DFT results

crystal & symmetry & theory & result \\
\hline
Rb$_2$SbBrCl$_4$ & Cm & r2SCAN+rVV10 & volumetric mass density 3.33 g/cc; energy above the convex hull of competing phases 20 meV per atom; cohesive energy E$_c$ 3.03 eV/atom \\
Na$_2$CrO$_3$ & C2/m & r2SCAN+U & volumetric mass density 3.86 g/cc \\